crystal; space group; method; magnon bandwidth [meV]
YMnCuSi2; I-4m2; r²SCAN; 160